First-principles data

Task: estimate the r2SCAN+rVV10 result for rhombohedral CsYBe2Cl8 (R-3, no. 148).
Answer: unit cell volume (hexagonal axes, Z = 3) 905.8 Å³ and volume per atom 25.16 Å³

Task: estimate the DFT (r2SCAN) result for cubic CuRh2Se2S2 (F-43m, no. 216).
Answer: volume of the unit cell 1018 Å³ and number of atoms in the cell 56

Q: What does DFT (PBEsol) give for Nb2S5 (Pmm2)?
A: The volume of the conventional unit cell is 309.3 Å³, the number of formula units Z is 2 and the volume per atom is 22.10 Å³.

Task: estimate the BLYP+D3 result for monoclinic CdHgCl4 (C2/m, no. 12).
Answer: cell volume 300.0 Å³ and number of formula units Z 2

Task: estimate the r2SCAN+D4 result for triclinic (PCl3)(BrCl) (P1, no. 1).
Answer: cell volume V 191.4 Å³ and number of formula units Z 1

Task: estimate the DFT (r2SCAN) result for trigonal Co3Cu5C (P-3m1, no. 164).
Answer: conventional cell volume (Z = 2) 191.7 Å³

Q: What does r2SCAN+rVV10 give for rock-salt AgCl (Fm-3m)?
A: The cell volume is 166.3 Å³, the number of formula units Z is 4 and the volume per atom is 20.79 Å³.

Task: estimate the r2SCAN+D4 result for rhombohedral BaMg2P2O8 (R-3, no. 148).
Answer: volume of the unit cell (hexagonal axes) 464.8 Å³ and number of formula units Z 3

Task: estimate the DFT (PBE) result for monoclinic In2Ga2PAs2Sb (Pm, no. 6).
Answer: volume of the unit cell 223.5 Å³ and number of formula units Z 1

Q: What does vdW-DF give for tetragonal HfTa2N (P4/nmm, no. 129)?
A: The unit cell volume (8 atoms) is 125.4 Å³.

Task: estimate the MACE-MPA-0 (machine-learned potential) result for orthorhombic BeZn3SeTe3 (Amm2, no. 38).
Answer: unit cell volume (Z = 2) 422.9 Å³ and volume per atom 26.43 Å³

Task: estimate the DFT (r2SCAN) result for tetragonal Ba3Ta5O15 (P4/mbm, no. 127).
Answer: unit-cell volume (Z = 2) 635.7 Å³

Task: estimate the DFT (r2SCAN) result for monoclinic Cu2CdGeS2Te2 (C2, no. 5).
Answer: cell volume 385.5 Å³ and number of atoms in the cell 16

Task: estimate the SevenNet-0 (machine-learned potential) result for rhombohedral Zr3Si3N8 (R3, no. 146).
Answer: unit-cell volume (hexagonal axes, Z = 3) 517.6 Å³

Q: What does OFR2 give for ilmenite-type CuVO3 (R-3, no. 148)?
A: The unit cell volume (hexagonal axes, 30 atoms) is 293.2 Å³.

Q: What does DFT (r2SCAN) give for rhombohedral ThPb (R-3m, no. 166)?
A: The unit cell volume (hexagonal axes, 6 atoms) is 182.1 Å³.

Q: What does HSE03 give for cubic ZnLaScCd (F-43m, no. 216)?
A: The conventional cell volume is 401.0 Å³ and the number of atoms in the cell is 16.

Q: What does DFT (r2SCAN) give for cubic AlN (F-43m, no. 216)?
A: The volume of the conventional unit cell is 83.44 Å³ and the number of atoms in the cell is 8.

Task: estimate the DFT-LDA result for monoclinic Zr2TiSnS8 (P2/m, no. 10).
Answer: unit-cell volume 242.4 Å³ and number of formula units Z 1

Task: estimate the DFT-LDA result for Mg6SO3Se2 (P1).
Answer: volume of the conventional unit cell 205.1 Å³ and number of formula units Z 1

Task: estimate the DFT (r2SCAN) result for cubic Li2PtGe (F-43m, no. 216).
Answer: volume of the unit cell (16 atoms) 215.8 Å³

Q: What does MACE-MPA-0 (machine-learned potential) give for orthorhombic Ga3PAsSb (Imm2, no. 44)?
A: The unit-cell volume is 294.7 Å³, the number of atoms in the cell is 12 and the volume per atom is 24.56 Å³.

Task: estimate the DFT (r2SCAN) result for Hg5Cu (P4/mmm).
Answer: unit-cell volume (6 atoms) 134.8 Å³

Task: estimate the DFT (PBE) result for B1 LaTe.
Answer: conventional cell volume (Z = 4) 272.5 Å³ and volume per atom 34.06 Å³

Task: estimate the MS0 result for orthorhombic GeSn (Pmma, no. 51).
Answer: unit cell volume (4 atoms) 115.3 Å³ and volume per atom 28.81 Å³

Task: estimate the r2SCAN+SOC result for tetragonal BaCdCu2Zn (I-4m2, no. 119).
Answer: volume of the unit cell (10 atoms) 216.7 Å³

Task: estimate the DFT (r2SCAN) result for Li7Ti16N24 (Cmmm).
Answer: unit cell volume 890.2 Å³ and number of atoms in the cell 94

Task: estimate the GFN1-xTB (tight binding) result for orthorhombic TaNbW2S8 (Pmm2, no. 25).
Answer: volume of the unit cell (12 atoms) 202.1 Å³ and volume per atom 16.85 Å³

Q: What does r2SCAN+U+rVV10 give for orthorhombic PtTiSF6 (Pmmn, no. 59)?
A: The volume of the unit cell is 270.9 Å³, the number of formula units Z is 2 and the volume per atom is 15.05 Å³.

Task: estimate the DFT (r2SCAN) result for hexagonal Ti3Mo2Si3 (P63/mcm, no. 193).
Answer: unit-cell volume 240.6 Å³ and number of atoms in the cell 16

Q: What does MACE-MPA-0 (machine-learned potential) give for orthorhombic VCr2Pt8 (Immm, no. 71)?
A: The cell volume is 345.4 Å³ and the number of atoms in the cell is 22.

Task: estimate the PET-OMat-S+D3(BJ) (machine-learned potential) result for tetragonal MgLa2O4 (I4/mmm, no. 139).
Answer: cell volume V (Z = 2) 188.7 Å³ and volume per atom 13.48 Å³